First-principles data

When InCdPd2 (space group Fm-3m) is calculated with r2SCAN meta-GGA, the magnetic moment is 0.00 μB/formula unit.
We ran DFT-LDA on Ta3Ti5Ba3NaO21 (space group Cmc2_1) and found that its magnetic moment is 0.00 μB/formula unit.
When plutonium(III) oxysulfide (Pu2O2S) (space group P-3m1) is calculated with r2SCAN meta-GGA, the magnetic moment is 0.00 μB/formula unit.
We ran r2SCAN meta-GGA on Fe21Mn2B6 (space group Fm-3m) (remark: the magnetic order is undecided) and found that its magnetic moment is 42.14 μB/formula unit.
When Zn3Pt4Ni (space group I4/mmm) is calculated with r2SCAN meta-GGA (remark: the magnetic order is undecided), the magnetic moment is 0.00 μB/formula unit.
When AlFeO4 (space group I4_1md) is calculated with r2SCAN meta-GGA (remark: not the ground state), the magnetic moment is 3.0 μB/formula unit.
When Ru2Y2Tb3O12 (space group C2/m) is calculated with HLE17 (remark: another spin order may be lower), the magnetic moment is 22.71 μB/formula unit.
We ran r²SCAN+U+rVV10 on MoPoCl2 (space group C2/m) and found that its magnetic moment is 0.00 μB/formula unit.
When Ag2RbF4 (space group P2_1/m) is calculated with r2SCAN meta-GGA (remark: the magnetic order is undecided), the magnetic moment is 1.00 μB/formula unit.
When RbAl3Sb2Te2 (space group I-4m2) is calculated with r²SCAN+rVV10, the magnetic moment is 0.00 μB/formula unit.
We ran r²SCAN+U on Mo6Os2Rb2O27 (space group P-1) and found that its magnetic moment is 0.00 μB/formula unit.
When BiBaF6 (space group P1) is calculated with r²SCAN+rVV10, the magnetic moment is 0.00 μB/formula unit.
When Na9Li4Fe3Zr3Ti5O27 (space group P3) is calculated with r2SCAN meta-GGA, the magnetic moment is 0.00 μB/formula unit.
When Cr3MnNa4Se8 (space group R-3m) is calculated with r2SCAN meta-GGA, the magnetic moment is 13.00 μB/formula unit.
When GaMnGe (space group P4/nmm) is calculated with DFT-LDA (remark: other calculations of this phase find no net moment), the magnetic moment is 1.96 μB/formula unit.
When CoAu5 (space group P4/mmm) is calculated with DFT (PBEsol) (remark: other calculations of this phase find no net moment), the magnetic moment is 1.81 μB/formula unit.